Computed values

Within DFT-r2SCAN, tetragonal TlLi₂ICl₂ [I4̄2m] is found to have a volume of 27 Å^3/atom.